* Bi5 Cd2 Ga1 (Cm), (11-1) facet: DFT-PBEsol surface energy γ 0.42 J/m²
* Hf2 N1 (Pnnm), (010) facet, 8.2 Å film: DFT-r2SCAN surface energy γ 2.66 J/m²